- YIrSn (P-62m): r²SCAN N(E_F) 0.80 per eV per atom
- CuZr4S8 (F-43m, cubic): GGA-PBE crystal density 3.99 g cm⁻³, decomposition energy ΔE_d (compound minus competing phases) -2 meV per atom, cohesive energy 5.51 eV atom⁻¹, N(E_F) 0.29 per eV per atom
- Ta2VCN2 (Amm2, orthorhombic): GGA-PBEsol (remark: without LO-TO splitting) ω_max(Γ) 754 cm-1
- LaLu3Ir4 (P4/mmm): r²SCAN total magnetic moment per atom 0.00 μB/atom
- Lu7P3S6 (P-31m, trigonal): r²SCAN cell volume per atom 22.9 A^3/atom
- Be7P2Se4 (P6_3/mmc, hexagonal): r²SCAN+rVV10 total magnetic moment per atom 0.00 μB/atom
- Rb3TaO4 (C2, monoclinic): r²SCAN, of the electrons alone, at long wavelengths RI 1.581, optical anisotropy Δn 0.021
- Fe2OBr4 (P1, triclinic): GGA-PBE formation energy -0.65 eV atom⁻¹
- ThBrCl (P3m1, trigonal): r²SCAN+rVV10 formation energy -1.89 eV atom⁻¹
- LaLu3S4 (Pm-3m, cubic): PET-OMat-S (machine-learned potential) cell volume per atom 21.1 A^3/atom
- NbSSe (R3m, rhombohedral), isolated sheet, 2L: PBE+D3(BJ) cleavage energy E_cl 0.62 J m-2
- BeZnS2 (P3m1, trigonal), uniaxial strain ε = +3% along [0001]: GW (G0W0@PBE) computed smallest direct gap 4.235 eV